Crystal	Space group	Theory	Result
B2 ScAl	Pm-3m	r²SCAN	unscreened plasma energy of the conduction electrons 3.66 eV; lowest plasmon excitation energy 14.57 eV; plasmonic FOM (−Re ε/Im ε) at 633 nm 0.04; absorptance averaged over the solar spectrum in the opaque limit 44 %; VLT (10 nm film) 17 %; mean interband ε″ (800–2500 nm) 18
TaRu3	I4/mmm	r²SCAN	unscreened plasma energy of the conduction electrons 6.06 eV; lowest unscreened intraband plasma energy over electric-field directions 5.29 eV; lowest plasmon excitation energy 10.63 eV; plasmonic FOM (−Re ε/Im ε) at 633 nm 0.13; absorptance averaged over the solar spectrum in the opaque limit 30 %; VLT (10 nm film) 12 %
HfAs2	Pnma	r²SCAN	unscreened plasma energy of the conduction electrons 1.59 eV; lowest unscreened intraband plasma energy over electric-field directions 1.15 eV; lowest plasmon excitation energy 19.82 eV; absorptance averaged over the solar spectrum in the opaque limit 48 %; VLT (10 nm film) 20 %; width of the hyperbolic frequency range 0.00 eV
SrAg4Si2	Cmmm	r²SCAN	unscreened plasma energy of the conduction electrons 5.88 eV; lowest unscreened intraband plasma energy over electric-field directions 5.37 eV; lowest plasmon excitation energy 11.43 eV; plasmonic FOM (−Re ε/Im ε) at 633 nm 0.41; absorptance averaged over the solar spectrum in the opaque limit 38 %; VLT (10 nm film) 40 %
Ag5BrCl5	C2/m	r²SCAN	unscreened plasma energy of the conduction electrons 1.95 eV; lowest unscreened intraband plasma energy over electric-field directions 0.28 eV; lowest plasmon excitation energy 1.61 eV; transparency bandwidth above the plasmon resonance 2.53 eV; absorptance averaged over the solar spectrum in the opaque limit 72 %; VLT (10 nm film) 97 %
NbFeRu2	Fm-3m	r²SCAN	unscreened plasma energy of the conduction electrons 4.05 eV; lowest plasmon excitation energy 10.17 eV; absorptance averaged over the solar spectrum in the opaque limit 41 %; VLT (10 nm film) 15 %; mean interband ε″ (800–2500 nm) 37
YSc2S	R3m	r²SCAN	unscreened plasma energy of the conduction electrons 1.85 eV; lowest unscreened intraband plasma energy over electric-field directions 1.61 eV; lowest plasmon excitation energy 12.47 eV; plasmonic FOM (−Re ε/Im ε) at 633 nm 0.22; absorptance averaged over the solar spectrum in the opaque limit 46 %; VLT (10 nm film) 32 %
BaCaAuSi3	Fmmm	r²SCAN	unscreened plasma energy of the conduction electrons 1.62 eV; lowest unscreened intraband plasma energy over electric-field directions 1.13 eV; lowest plasmon excitation energy 12.08 eV; absorptance averaged over the solar spectrum in the opaque limit 57 %; VLT (10 nm film) 25 %; width of the hyperbolic frequency range 0.00 eV